## Sr₅Sb₃F (I4/mcm, tetragonal)
r2SCAN+rVV10 results
highest phonon frequency ω_max: 295 cm^-1
maximum longitudinal phonon frequency at the Gamma point: 293 cm^-1
first moment of the normalized phonon density of states: 116 cm^-1
Debye temperature from the first moment of the phonon density of states: 222 K
largest phonon band gap: 46 cm^-1
zero-point energy (ZPE): 21.6 meV atom⁻¹

## CaMgCo₂Si₂ (calcium magnesium cobalt silicide) (P4/nmm, tetragonal)
r2SCAN+rVV10 results
total magnetic moment per atom: 0.0 μB/atom

## Ba2MgUO6 (Fm-3m), electrons
r2SCAN + spin-orbit coupling results
remark: The undoped crystal's own electrons and holes change the coefficient by 10 μV/K or more up to 10¹⁸ per cm³ at 900 K, and the second set's often at heavier doping and lower temperature too. Those values hang on the gap, and on giving electrons and holes the same relaxation time. r2SCAN usually makes a gap too narrow. HSE06 gives these bands a gap of 3.63 eV; The electrons are so heavy that they may hop rather than move in bands, which the calculation assumes
thermoelectric power (TEP) at 300 K with doping of 1e+18 per cubic centimetre: -819 uV/K
thermoelectric power (TEP) at 300 K with doping of 1e+19 per cubic centimetre: -620 uV/K
thermoelectric power (TEP) at 300 K with doping of 1e+20 per cubic centimetre: -421 uV/K

## Ce6Mg23Sb (Fm-3m)
r2SCAN meta-GGA results
DOS at the Fermi level: 0.71 per eV per atom

## SrGaSbO (P63mc), holes
HSE06 + spin-orbit coupling results
maximum power factor per unit relaxation time (PF/τ) at 300 K: 5.0 ×10¹⁰ W/(m K² s)
maximum power factor per unit relaxation time (PF/τ) at 600 K: 12 ×10¹⁰ W/(m K² s)
maximum power factor per unit relaxation time (PF/τ) at 900 K: 23 ×10¹⁰ W/(m K² s)

## Sr₂Al₇Si (strontium aluminum silicide) (P-4m2, tetragonal)
r2SCAN meta-GGA results
shear modulus G: 32.4 GPa
Young's modulus E: 82.1 GPa
Poisson ratio (ν): 0.27
density: 2.96 g cm⁻³
hydrostatic bulk modulus: 58.0 GPa
A_U: 0.27

## ZrGe₂O₆ (P-31m, trigonal)
r2SCAN+rVV10 results
lattice thermal conductivity κ_a at 300 K from r2SCAN BTE calculations: 19.15 W/mK
lattice thermal cond. κ_latt ∥ b (T = 300 K, r2SCAN, Boltzmann eq.): 19.15 W/mK
κ_L along c at 300 K (r2SCAN-BTE): 17.27 W/mK
phonon mean free path at 50% cumulative lattice thermal conductivity at 300 K (BTE, r2SCAN): 57.6 nm
κ_L (avg., isotopically pure, 300 K, r2SCAN-BTE): 19.02 W/mK
r2SCAN BTE 4ph share of heat-carrying phonon scattering at T = 300 K: 2.2 %

## Sc₄BiAsTe₂ (P2/m, monoclinic)
r2SCAN meta-GGA results
worst-axis resistivity scaling figure of merit ρ_0 × λ: 28.9 ×10⁻¹⁶ Ω m²

## CsTlIn₂O₄ (cesium thallium indium oxide) (I-4, tetragonal)
r2SCAN+rVV10 results
total magnetic moment per atom: 0.0 μB/atom

## BaAuGa₂ intermetallic (Cmcm, orthorhombic)
r2SCAN meta-GGA results
modulus of the gallium nuclear quadrupole coupling e²Qq/h: 18.4 MHz
max. NQR freq. (Ga): 9.33 MHz

## Mo₂IrPt intermetallic (Pmmm, orthorhombic)
r2SCAN meta-GGA results
computed bandgap energy: 0.0 eV

## MgInGaTe₂S₂ (P1, triclinic)
DFT (PBEsol) results
B_0: 31 GPa

## NiRhO₄ (nickel rhodium oxide) (Cmmm, orthorhombic)
r2SCAN+U results
reflectivity (450 nm): 25 %
reflectivity (550 nm): 44 %
reflectivity (633 nm): 51 %
reflectivity (650 nm): 51 %

## Cs2CdZrS4 (Fddd)
r2SCAN+rVV10 results
computed bandgap energy: 3.4 eV

## KZn₂(BO₃)Cl₂ (R32, rhombohedral), chlorine-site sulfur
r2SCAN with HSE06 band edges results
PL band width W(300 K) for hole capture by the -1 state: 0.54 eV

## Pb4Si7C (Pm)
HSE06 hybrid DFT results
remark: doubtful: it includes the strain energy of another functional's geometry
E_f: 0.4 eV atom⁻¹